r2SCAN run on LaRhS3 (space group Pnma) finished: unit cell volume (20 atoms) = 391.8 Å³
PBE run on Li2HgPd2O4 (space group C2/m) finished: unit cell volume (Z = 2) = 239.0 Å³
MACE-MPA-0+D3(BJ) (machine-learned potential) run on BiSb3SeTe5 (space group Cm) finished: unit cell volume (20 atoms) = 625.0 Å³
LDA run on wurtzite ZnO (space group P63mc) finished: unit cell volume = 45.75 Å³, number of formula units Z = 2, volume per atom = 11.44 Å³
optB88-vdW run on rock-salt tin selenide finished: unit cell volume (Z = 4) = 230.1 Å³
LDA run on hcp Pb (space group P63/mmc) finished: unit cell volume (2 atoms) = 58.75 Å³, volume per atom = 29.38 Å³
r2SCAN run on Ca4RuZn (space group C2/c) finished: unit cell volume = 702.0 Å³, number of formula units Z = 4
PET-OMAD-S (machine-learned potential) run on TaNb3Au2 (space group Amm2) finished: unit cell volume = 206.1 Å³, number of formula units Z = 2
PBEsol run on Zr2Nb2CB3 (space group Cmmm) finished: unit cell volume (16 atoms) = 202.8 Å³
r2SCAN run on CaGdRu2O6 (space group Pmn21) finished: unit cell volume = 230.4 Å³, number of atoms in the cell = 20, volume per atom = 11.52 Å³
r2SCAN run on SbO2 (antimony tetroxide) (space group Pna2_1) finished: unit cell volume (24 atoms) = 314.2 Å³
r2SCAN+rVV10 run on HfSiTe (hafnium silicon telluride) (space group P4/nmm) finished: unit cell volume = 132.9 Å³, number of atoms in the cell = 6
LDA run on rock-salt thorium monocarbide finished: unit cell volume (Z = 4) = 145.9 Å³, volume per atom = 18.24 Å³
r2SCAN run on YCu5O4 (space group P2/c) finished: unit cell volume = 1083 Å³, number of formula units Z = 8, volume per atom = 13.54 Å³
PBEsol run on Nb2CuCS2 (space group P3m1) finished: unit cell volume = 85.58 Å³, number of formula units Z = 1
PBEsol run on RbLiPbF6 (space group P312) finished: unit cell volume (Z = 1) = 159.2 Å³, volume per atom = 17.69 Å³